{"formula": "SrCo2F6", "sg": "P-31m", "xc": "r²SCAN+rVV10", "ρ [g/cc]": 4.19, "energy above the lowest-energy combination of other phases [meV atom⁻¹]": 38, "cohesive energy Ec [eV/atom]": 4.81}
{"formula": "Sr₅Ga₂Bi", "sg": "I4/mcm", "xc": "r²SCAN+rVV10", "ρ [g/cc]": 4.63, "energy above the lowest-energy combination of other phases [meV atom⁻¹]": -5, "cohesive energy Ec [eV/atom]": 2.92, "DOS(EF) [per eV per atom]": 0.38}
{"formula": "Ti₅Si₃C", "sg": "P6₃/mcm", "xc": "r2SCAN meta-GGA", "ρ [g/cc]": 4.50, "energy above the lowest-energy combination of other phases [meV atom⁻¹]": -9, "cohesive energy Ec [eV/atom]": 5.87, "DOS(EF) [per eV per atom]": 0.56}
{"formula": "tetragonal spinel CuCr₂O₄", "experimental value": "density 5.4 g/cm³ (tetragonal, 298 K)", "xc": "r²SCAN+U", "ρ [g/cc]": 5.39, "energy above the lowest-energy combination of other phases [meV atom⁻¹]": 5}
{"formula": "Rh₅Ga₅Sb", "sg": "P3m1", "xc": "r²SCAN+rVV10", "ρ [g/cc]": 9.97, "energy above the lowest-energy combination of other phases [meV atom⁻¹]": 49, "cohesive energy Ec [eV/atom]": 4.92, "DOS(EF) [per eV per atom]": 0.20}
{"formula": "InGaSe", "sg": "R-3m", "xc": "r²SCAN+rVV10", "ρ [g/cc]": 5.62, "energy above the lowest-energy combination of other phases [meV atom⁻¹]": 66, "cohesive energy Ec [eV/atom]": 3.18, "DOS(EF) [per eV per atom]": 0.09}
{"formula": "FeNiPt", "sg": "Pnma", "xc": "r2SCAN meta-GGA", "ρ [g/cc]": 13.38, "energy above the lowest-energy combination of other phases [meV atom⁻¹]": 47, "cohesive energy Ec [eV/atom]": 5.23, "DOS(EF) [per eV per atom]": 0.56}
{"formula": "amorphous Ta67Hf27Zr6 oxide", "xc": "r²SCAN+rVV10", "remark": "a learned potential made the glass", "mass density [g/cc]": 8.012, "Young modulus [GPa]": 108.154, "mean number of nearest neighbours around a cation": 5.983, "mean bond distance [Å]": 2.020, "per-atom formation energy [eV/atom]": -3.231}
{"formula": "B10O9N4", "sg": "P-62m", "xc": "r2SCAN meta-GGA", "ρ [g/cc]": 1.83, "energy above the lowest-energy combination of other phases [meV atom⁻¹]": 22, "cohesive energy Ec [eV/atom]": 6.75}
{"formula": "CaPd5B2", "sg": "Immm", "xc": "r2SCAN meta-GGA", "remark": "elastically unstable", "ρ [g/cc]": 8.56}
{"formula": "CoTa₂O₇", "sg": "P1", "xc": "r²SCAN+U+rVV10", "ρ [g/cc]": 6.77, "energy above the lowest-energy combination of other phases [meV atom⁻¹]": 162}
{"formula": "amorphous Zr76La16Hf8 oxide", "xc": "r²SCAN+rVV10", "remark": "a learned potential made the glass", "mass density [g/cc]": 5.93}
{"formula": "CrGe₂", "sg": "I4/mmm", "xc": "DFT (PBEsol)", "ρ [g/cc]": 8.11, "energy above the lowest-energy combination of other phases [meV atom⁻¹]": 42, "DOS(EF) [per eV per atom]": 0.16}
{"formula": "melt-quenched amorphous Ga₁₈Ge₃₅Te₂₆Se₂₁ (at.%)", "xc": "r²SCAN+rVV10", "remark": "a learned potential made the glass", "mass density [g/cc]": 5.153, "Young modulus [GPa]": 35.470, "average number of nearest neighbors per atom": 3.207, "mean bond distance [Å]": 2.571, "per-atom formation energy [eV/atom]": -0.148}
{"formula": "Rh3Si4", "sg": "Pnma", "experimental value": "density 7.1 g/cm³ (Rh3Si4 type)", "xc": "r2SCAN meta-GGA", "ρ [g/cc]": 7.04, "energy above the lowest-energy combination of other phases [meV atom⁻¹]": -3, "cohesive energy Ec [eV/atom]": 5.74, "DOS(EF) [per eV per atom]": 0.12}
{"formula": "Tl₂SnH₅F", "sg": "I4mm", "xc": "r2SCAN meta-GGA", "ρ [g/cc]": 6.271, "mean nearest-neighbor separation [Å]": 2.084, "unit-cell parameter a [Å]": 5.748, "c-axis length [Å]": 8.840, "mean Tl-site bond distance (CN = 12) [Å]": 2.977}
{"formula": "Ti5NbMn4", "sg": "P4/mmm", "xc": "r2SCAN meta-GGA", "ρ [g/cc]": 6.36}
{"formula": "melt-quenched amorphous Al₂O₃–SiO₂–Sc₂O₃ (52.8 mol% Al₂O₃, 40 mol% SiO₂, 7.2 mol% Sc₂O₃)", "xc": "a learned potential", "mass density [g/cc]": 2.809, "total atomic number density [atoms/nm³]": 80.914, "mean cation co-ordination number": 4.438}
{"formula": "FeTaNbO₆", "sg": "P4₂nm", "xc": "r²SCAN+U", "ρ [g/cc]": 6.75}
{"formula": "Sc₄Ru₃Pd", "sg": "Cmmm", "xc": "r2SCAN meta-GGA", "ρ [g/cc]": 7.333, "mean nearest-neighbor separation [Å]": 2.763}
{"formula": "melt-quenched amorphous Ta₂O₅–ZrO₂ (58.7 mol% Ta₂O₅, 41.3 mol% ZrO₂)", "xc": "r²SCAN+rVV10", "remark": "a learned potential made the glass", "mass density [g/cc]": 7.27}
{"formula": "SrBiSeS", "sg": "R3m", "xc": "r2SCAN meta-GGA", "ρ [g/cc]": 5.961, "mean nearest-neighbor separation [Å]": 3.022, "unit-cell parameter a [Å]": 4.570, "c-axis length [Å]": 18.84, "mean Sr-site bond distance (CN = 6) [Å]": 3.131}
{"formula": "melt-quenched amorphous Ta₂O₅–HfO₂ (34.2 mol% Ta₂O₅, 65.8 mol% HfO₂)", "xc": "r²SCAN+rVV10", "remark": "a learned potential made the glass", "mass density [g/cc]": 8.54}
{"formula": "delta-Cr", "experimental value": "density 7.152 g/cm³ (Cr3Si type); Cr (Im-3m): cohesive energy 95 kcal/mol, or 4.12 eV per atom (298 K)", "xc": "r2SCAN meta-GGA", "ρ [g/cc]": 7.54, "energy above the lowest-energy combination of other phases [meV atom⁻¹]": 355, "cohesive energy Ec [eV/atom]": 3.13, "DOS(EF) [per eV per atom]": 0.46}